DFT results

Task: estimate the r²SCAN+rVV10 result for Mg$_2$Ge(111) covered by SnSb$_2$Te$_4$(0001).
Answer: work of separation (WoS) 0.65 J/m² and minimum atom–atom distance between film and substrate 2.88 Å

Q: What does DFT-r2SCAN give for N substituting for O (site 1 of 3) in V2O5 (space group Fdd2) (10% N) (remark: doubtful: the cells may differ in a second way, such as a distortion that only some of them made, so their differences needn't come from the stated change)?
A: The ΔV$_{atom}$/V$_{atom}$ is -4.777 %.

Q: What does r²SCAN+rVV10 give for P6/mmm ThIr5(11-21) on Fm-3m Cu(111), fit 2?
A: The work of separation (WoS) is 3.76 J/m², the minimum atom–atom distance between film and substrate is 2.53 Å and the ΔΦ (ThIr$_5$ relative to Cu) is -0.109 eV.

Q: What does DFT-HSE06 give for the ZrTaC (110) surface (space group No. 12) (12.1 Å thick)?
A: The D(E) averaged from about 0.2 eV below to about 0.2 eV above E$_F$ is 0.507 states/eV per atom.

Task: estimate the r²SCAN+rVV10 result for Sc$_2$Te$_2$Se (space group No. 44).
Answer: ΔH$_f$ -1.56 eV/atom

Q: What does DFT-r2SCAN give for CaY$_2$AgAu$_2$Al$_3$ (space group No. 38)?
A: The DOS at the Fermi level (SOC included) is 0.50 per eV per atom.

Q: What does r²SCAN+rVV10 shifted to the HSE06 gap give for Sr$_3$PbSe$_4$ (space group No. 47)?
A: The computed onset–gap separation (E$_{onset}$ − E$_{gap}$) is 0.12 eV, the direct optical absorption onset E$_{onset}$ at 10 μm⁻¹ is 2.67 eV, the direct-transition absorption coefficient α(589 nm) is 0.00 per μm and the theoretical maximum power conversion efficiency of a 0.5 μm thick solar cell from direct absorption is 9.7 %.

Q: What does DFT (LDA) give for Sn$_2$GeSi$_5$ (space group No. 35)?
A: The compression modulus is 77 GPa.

Q: What does r²SCAN+rVV10 give for P63/mmc Tl(0001) on Fm-3m Al(111)?
A: The work of separation (WoS) is 1.12 J/m², the minimum atom–atom distance between film and substrate is 2.89 Å and the ΔΦ (Tl relative to Al) is -0.515 eV.

Task: estimate the rigid-ion Morse (force field) result for Mg$_3$ZnGe$_2$O$_8$ (space group No. 166).
Answer: polycrystalline transverse sound velocity 4.268 km/s and elastic Debye temperature θ$_D$ 651.4 K

Q: What does r²SCAN+rVV10 give for the Rb$_2$TeSe$_2$ (010) surface (space group No. 36) (Te termination above 2 Se)?
A: The offset of occupied surface levels above the VB edge is 0.36 eV and the mean in-plane tensile surface stress is 0.0 N/m.

Task: estimate the rev-vdW-DF2 result for substitutional Ru on the Ca site in CaWO$_4$ (calcium wolframate) (space group No. 88) (doped with 25% ruthenium).
Answer: cell spin magnetic moment 4.001 μ_B and highest spin moment of any atom 3.258 μ_B

Task: estimate the vdW-DF-cx result for the La$_2$SbSe (11-20) surface (space group No. 166) (11.1 Å thick).
Answer: computed band-gap energy 0.00 eV

Task: estimate the r²SCAN+SOC result for Hf$_2$AlC (space group No. 166).
Answer: cell volume per atom 16.5 A^3/atom

Task: estimate the DFT-r2SCAN result for the complex formed by a N interstitial and substitutional As on the N site in GaN (gallium mononitride) (remark: As_N–N_i(-1) is lower with its parts further apart).
Answer: complex binding energy ((As$_{N}$-N$_{i}$)$^{-1}$ formed from As$_{N}^{0}$ + N$_{i}^{-1}$, energy released on pairing) -0.36 eV

Task: estimate the DFT-r2SCAN result for LiGdNiPb (space group F-43m).
Answer: magnetization M 0.00 μB per atom

Q: What does r²SCAN shifted to the HSE06 gap give for CuPdTeO$_6$ (space group No. 15)?
A: The refractive index for 589 nm light polarised parallel to the c-axis is 2.45, the index of refraction for 589 nm light polarized perpendicular to the bc-plane is 2.63 and the refractive index along the b axis at 589 nm is 2.65.

Task: estimate the r²SCAN+rVV10 result for the BaTiNiAs$_2$ (100) surface (space group No. 119) (12.0 Å thick) (remark: doubtful: it includes the strain energy of another functional's geometry).
Answer: E$_{surf}$ 1.31 J/m²

Task: estimate the r²SCANh result for CaI$_2$ (calcium diiodide) (space group No. 164) (after r2SCAN+rVV10 structural relaxation).
Answer: computed band-gap energy 4.59 eV
In the lab, CaI2 (P-3m1) shows a band gap of 6.0 eV.

Task: estimate the DFT-PBEsol result for InGa6As3Sb4 (space group R3m).
Answer: cell volume per atom 26.9 A^3/atom

Q: What does the study of a defect (r²SCAN+rVV10, against HSE06's band edges, with one trapped carrier's self-interaction removed) give for substitutional Ge on the As site in LiAl$_7$As$_6$S$_2$ (space group No. 115)?
A: The ΔE$_f$ of the defect at midgap under optimal growth conditions for its formation is 0.65 eV.

Task: estimate the r²SCAN+U shifted to the HSE06 gap result for AcFeTeO$_6$ (space group No. 163).
Answer: n(0) 1.91, ε$_{inf}$ 3.67, index of refraction n for 589 nm light 1.95, long-wavelength refractive-index anisotropy 0.047, 589 nm birefringence 0.055 and Abbe number (ν$_d$) 31

Task: estimate the DFT-r2SCAN result for Y2AuO2 (space group I4/mmm).
Answer: L* 50, CIELAB red-green coordinate a* 41, CIE 1976 b* coordinate 1 and C* (CIELAB color) 41

Task: estimate the r²SCAN+rVV10 result for LiAg$_2$PdBr$_6$ (space group No. 1).
Answer: ΔH$_f$ -0.61 eV/atom